Simulation summary

Within PBEsol+DMFT, TiTaRe3 (Fmm2) (P = 20 GPa) is found to have an electronic specific-heat coefficient γ of 7.300 mJ/(mol K²).
Within r2SCAN meta-GGA, Ag2CdGeS4 (Pna21) is found to have a C_V,m at 50 K of 72.0 J/(mol K), a C_V,m at 100 K of 120.0 J/(mol K), a C_V,m at 200 K of 167.2 J/(mol K), a C_V,m at 298 K of 183.2 J/(mol K), a C_V,m at 600 K of 195.2 J/(mol K) and a C_V,m at 1000 K of 197.6 J/(mol K).
Within r2SCAN meta-GGA, AgAu6Al2 (Amm2) is found to have a hull distance of 86 meV/atom, a cohesive energy of the solid of 3.55 eV atom⁻¹, a DOS at the Fermi level of 0.22 per eV per atom, a bare linear specific-heat coefficient γ_b of 4.77 mJ/(mol K²), a density of 13.56 g/cm^3 and a formation enthalpy with spin-orbit coupling of -0.161 eV atom⁻¹.
Tl3Mn2ZrSe6 (C2/m) was studied in r2SCAN+rVV10, where its hull distance equals 20 meV/atom, its cohesive energy of the solid equals 3.90 eV atom⁻¹, its DOS at the Fermi level equals 0.31 per eV per atom, its bare linear specific-heat coefficient γ_b equals 8.8 mJ/(mol K²), its density equals 7.21 g/cm^3 and its formation enthalpy with spin-orbit coupling equals -0.852 eV atom⁻¹.
rhodplumsite (Rh3Pb2S2) was studied in r2SCAN meta-GGA, where its hull distance equals 0.0 meV/atom, its cohesive energy of the solid equals 4.45 eV atom⁻¹, its DOS at the Fermi level equals 0.50 per eV per atom, its bare linear specific-heat coefficient γ_b equals 8.26 mJ/(mol K²), its density equals 9.82 g/cm^3 and its formation enthalpy with spin-orbit coupling equals -0.433 eV atom⁻¹. Measurements on it find a density of 9.74 g/cm³ (rhodplumsite).
Within PBEsol+DMFT, MgTi2Co3 (P4/mmm) is found to have an electronic specific-heat coefficient γ of 21.576 mJ/(mol K²).
Within r2SCAN, harmonic, at constant volume, CaAl2O4 (Cmcm) is found to have an isochoric heat capacity at 298 K from r2SCAN harmonic lattice dynamics of 122.5 J/(mol K). In experiments on CaAl2O4 (P21/c), the heat capacity is 118 J/(mol K) (powder, 298 K, adiabatic calorimetry).
Gd2Rh5B4 (Fmmm) was studied in r2SCAN meta-GGA, where its hull distance equals 0.0 meV/atom, its cohesive energy of the solid equals 6.22 eV atom⁻¹, its DOS at the Fermi level equals 0.28 per eV per atom, its bare linear specific-heat coefficient γ_b equals 7.2 mJ/(mol K²) and its density equals 9.67 g/cm^3.
Within r2SCAN meta-GGA, PdAu2Zn4 (Cmmm) is found to have a hull distance of 46 meV/atom, a cohesive energy of the solid of 2.68 eV atom⁻¹, a DOS at the Fermi level of 0.31 per eV per atom, a bare linear specific-heat coefficient γ_b of 5.11 mJ/(mol K²), a density of 11.13 g/cm^3 and a formation enthalpy with spin-orbit coupling of -0.288 eV atom⁻¹.
Within r2SCAN meta-GGA, HfZr2Ru5B2 (P4/mbm) is found to have a hull distance of 0.0 meV/atom, a cohesive energy of the solid of 6.87 eV atom⁻¹, a DOS at the Fermi level of 0.54 per eV per atom, a bare linear specific-heat coefficient γ_b of 12.8 mJ/(mol K²), a density of 10.5 g/cm^3 and a formation enthalpy with spin-orbit coupling of -0.714 eV atom⁻¹.
Within r2SCAN meta-GGA, ScNi (Pm-3m) is found to have a hull distance of 0.0 meV/atom, a cohesive energy of the solid of 4.81 eV atom⁻¹, a DOS at the Fermi level of 0.65 per eV per atom, a bare linear specific-heat coefficient γ_b of 3.08 mJ/(mol K²) and a density of 5.53 g/cm^3.
Cr5Ir (P4/mmm) was studied in PBEsol+DMFT, where its electronic specific-heat coefficient γ equals 19.344 mJ/(mol K²).
Within r2SCAN+rVV10, amorphous (ZrO2)0.734(Ta2O5)0.19(Nb2O5)0.076 (remark: a learned potential made the glass) is found to have a vibrational entropy at room temperature of 2.31 k_B per atom and a ZPVE of 70.1 meV/atom.
Within r2SCAN meta-GGA, Ca2ZnPN (P21/m) is found to have a vibrational entropy at 50 K of 8.0 J/(mol K), a vibrational entropy at 100 K of 34.5 J/(mol K), a vibrational entropy at 200 K of 89.0 J/(mol K), a vibrational entropy at 298 K of 130.0 J/(mol K), a vibrational entropy at 600 K of 211.0 J/(mol K) and a vibrational entropy at 1000 K of 273.5 J/(mol K).
Within PBEsol+DMFT, the (110) surface of MoCo8 (I4/mmm) (15.8 Å film) is found to have an electronic specific-heat coefficient γ of 92.79 mJ/(mol K²).
Within PET-MAD, harmonic, on a structure that the potential relaxed and DFT didn't, Lu2ZrO5 (Cmcm) is found to have an upper edge divided by lower edge of the lowest-frequency gap in the phonon spectrum computed with a machine-learning force field (1 without a gap) of 1, a MLIP zero-point energy E_ZPE of 60.0 meV/atom and a S_vib (298 K, MLIP) of 173.6 J/(mol K).